Simulation summary

crystal  space group  case  lab value  theory  result
LiSeAsS(010) surface  Cm  film thickness 13.2 Å  -  r2SCAN  surface energy 0.17 J/m²
galena (PbS)  Fm-3m  -  C44 24.8 GPa (300 K)  vdW-DF-cx  elastic constant C33 152 GPa; elastic constant C44 18.8 GPa; elastic constant C66 18.8 GPa
Rb₂CaSnO₄  I-4  -  -  r2SCAN  electrons per atom (filled shells, Rb 4p) 6.0; band centre from the valence band top (filled shells, Rb 4p) -9.27 eV; electrons per atom (filled shells, Sn 5s) 0.9; band centre from the valence band top (filled shells, Sn 5s) -7.18 eV; electrons per atom (filled shells, Sn 5p) 1.0; band centre from the valence band top (filled shells, Sn 5p) -2.05 eV
LiRbS  P4₂/mmc  -  -  evGW0@r2SCAN  calculated band gap 3.34 eV
Cs2MnBr4Cl2  I4/mmm  -  -  r2SCAN+U+rVV10  hole mass (in the ab plane) 0.80 m_e
Sc₂PtAg  P4/mmm  -  -  r2SCAN  states at Fermi level with spin-orbit coupling 0.60 per eV per atom
TiIr₃B₄  P6₃/m  -  -  r2SCAN  electrons per atom (filled shells, Ti 3d) 2.8; band centre from the Fermi level (filled shells, Ti 3d) -3.18 eV; electrons per atom (filled shells, Ir 5d) 7.8; band centre from the Fermi level (filled shells, Ir 5d) -4.58 eV; electrons per atom (filled shells, B 2p) 2.5; band centre from the Fermi level (filled shells, B 2p) -5.89 eV
PuBr3-type neptunium(III) bromide  -  -  -  r2SCAN+rVV10  effective density of valence states at 300 K 6.6e+20 per cm³; distance to the next valence band of its spin 0.00 eV